formula; space group; functional; result
RuCu3Al4; P4/mmm; r²SCAN; "unit cell volume 103.8 Å³; number of formula units Z 1"
orthorhombic GeAs; Cmc2₁; r²SCAN; unit-cell volume (Z = 24) 1260 Å³
WSSe; R3m; HSE06+D3(BJ); "unit cell volume (hexagonal axes, 18 atoms) 320.8 Å³; volume per atom 17.82 Å³"
orthorhombic perovskite BaTiO₃; -; MACE-MPA-0 (machine-learned potential); "conventional cell volume 134.9 Å³; number of formula units Z 2"
monoclinic K₃Bi₂ScSe₆; C2/m; r2SCAN+rVV10; "conventional cell volume 685.4 Å³; number of atoms in the cell 24"
lawsonite (CaAl₂Si₂O₇(OH)₂·H₂O); Cmcm; LAK; volume of the conventional unit cell (76 atoms) 680.2 Å³
In5GaN6; Cm; GFN1-xTB (tight binding); unit cell volume (24 atoms) 396.3 Å³
orthorhombic Ti₂CO₆; C222; MACE-MPA-0 (machine-learned potential); volume of the unit cell (18 atoms) 273.4 Å³
monoclinic Fe₆N; C2/m; r²SCAN; "unit cell volume 155.0 Å³; number of atoms in the cell 14"
tetragonal YNbO₄; P4̄m2; r²SCAN; cell volume (Z = 1) 68.75 Å³
trigonal HgMg₃S₂Se₂; P3m1; GGA-PBEsol; volume of the unit cell (8 atoms) 200.2 Å³
RbCrNb2O7; Pmc21; PBE+U; "unit cell volume 312.8 Å³; number of formula units Z 2"
hexagonal MgAu₂Al; P6₃/mmc; r²SCAN; unit cell volume (Z = 2) 142.8 Å³
trigonal Fe₂In₃; P3̄m1; HSEsol; "volume of the unit cell 95.17 Å³; number of formula units Z 1; volume per atom 19.03 Å³"
r-BN; R3m; HSE06+D3; "unit cell volume (hexagonal axes) 52.92 Å³; number of atoms in the cell 6"
BiTh2ON; Cmme; r2SCANh; unit cell volume (Z = 4) 433.8 Å³
monoclinic KNaAl₂Po₃Te; C2; r²SCAN; cell volume V (Z = 2) 528.7 Å³
tetragonal Y₃Rh₅Si₂; P4/mbm; r²SCAN; unit cell volume (20 atoms) 348.4 Å³
Sr2ZrTiO6; I4/m; rigid-ion Morse (force field); "volume of the unit cell 261.9 Å³; number of atoms in the cell 20"
hexagonal NaBaP; P6̄2m; r²SCAN; cell volume V (9 atoms) 256.3 Å³
orthorhombic Na₂LiN₃O₆; Imm2; GGA-PBE; "unit cell volume 309.4 Å³; number of atoms in the cell 24; volume per atom 12.89 Å³"
hexagonal TaSi₂; -; MS2; "unit cell volume (Z = 3) 128.6 Å³; volume per atom 14.29 Å³"
rhombohedral CuInO₃; R3m; r²SCAN; unit cell volume (hexagonal axes, Z = 3) 168.9 Å³
LaYN2; R-3m; HSE06; "conventional cell volume (hexagonal axes, 12 atoms) 197.4 Å³; volume per atom 16.45 Å³"
Ti2ZrO6; Immm; SevenNet-0 (machine-learned potential); unit cell volume (18 atoms) 180.9 Å³
cubic Li₂AuGe; F4̄3m; r²SCAN; "unit cell volume (Z = 4) 235.5 Å³; volume per atom 14.72 Å³"
hexagonal LaIr₃Cu₂; P6/mmm; r²SCAN; unit cell volume (Z = 1) 100.0 Å³
orthorhombic Ti₆MoFe; Fmmm; EAM (force field); "volume of the conventional unit cell 526.6 Å³; number of formula units Z 4"
2H-SiC; -; r²SCAN; "conventional cell volume 41.32 Å³; number of formula units Z 2"
Cs2AlH5; P4/mmm; PBEsol+D3(BJ); cell volume V (Z = 1) 143.8 Å³
trigonal EuTa₂S₆; P3̄; r²SCAN; "unit-cell volume 218.2 Å³; number of atoms in the cell 9; volume per atom 24.24 Å³"
monoclinic As₄Te₃S₃; Cm; r2SCAN+D3(BJ); "volume of the unit cell 505.8 Å³; number of atoms in the cell 20"